Formula; Symmetry; Theory; Result
D019 GaFe3; -; r2SCAN; "unit cell volume 97.60 Å³; number of atoms in the cell 8"
NiSiGe; #216; PET-OMat-S (machine-learned potential); cell volume V (Z = 4) 174.1 Å³
MgCa2Sb2; #36; r2SCAN+rVV10; unit cell volume (20 atoms) 592.4 Å³
Ga4InSb5; #44; SevenNet-l3i5 (machine-learned potential); "conventional cell volume 618.7 Å³; number of formula units Z 2"
Au3TaPo4; #215; r2SCAN+rVV10; volume of the unit cell (Z = 1) 251.4 Å³
ZnTbCsS3; #63; r2SCAN+rVV10; "volume of the unit cell 643.9 Å³; number of atoms in the cell 24"
Y2Si2O7; P21/m; PET-OMat-S+D3(BJ) (machine-learned potential); "unit cell volume 283.7 Å³; number of formula units Z 2"
Ni2TbSi6; #63; r2SCAN; "volume of the conventional unit cell (36 atoms) 550.4 Å³; volume per atom 15.29 Å³"
SrBaCl4; #123; r2SCAN; "volume of the conventional unit cell 184.2 Å³; number of formula units Z 1"
V2Zr4O11; #12; PBE; "unit cell volume 452.5 Å³; number of atoms in the cell 34"
Bi2Pb2Te4S; #164; HSE06+D3; "volume of the unit cell 277.0 Å³; number of atoms in the cell 9; volume per atom 30.78 Å³"
Ba2AlAsSe6; P4/mmm; PBE; "unit cell volume 270.6 Å³; number of atoms in the cell 10"
RbNaMg2As2; P4mm; PBEsol; "unit-cell volume 158.0 Å³; number of atoms in the cell 6"
Sn2Pb3S5; #12; SCAN; "cell volume V 511.4 Å³; number of atoms in the cell 20"
AgBaSbSe3; #11; PBEsol; "unit cell volume 325.7 Å³; number of formula units Z 2"
scheelite-type MoBaO4; -; optPBE-vdW; volume of the unit cell (24 atoms) 412.1 Å³
GaRh4Ge3; #146; SevenNet-l3i5 (machine-learned potential); "cell volume (hexagonal axes) 351.7 Å³; number of formula units Z 3"
VPt7; I4/mmm; PBEsol; "cell volume V 235.5 Å³; number of formula units Z 2"
ordered Fr4Zr0.5Ti0.5Te4; #38; HSE06; cell volume V (36 atoms) 1918 Å³
Bi3Al3KCs2H3; #146; LDA; volume of the conventional unit cell (hexagonal axes, Z = 3) 968.0 Å³
PdSe2; #205; r2SCAN; "unit cell volume 242.6 Å³; number of formula units Z 4"
LaKTe2; #166; PBEsol+D3(BJ); "unit cell volume (hexagonal axes) 426.9 Å³; number of formula units Z 3"
GePSe; #12; LDA; "unit-cell volume (Z = 4) 264.3 Å³; volume per atom 22.02 Å³"
Co3AuIn5Sn3; Cm; HSE06; "cell volume 485.5 Å³; number of atoms in the cell 24; volume per atom 20.23 Å³"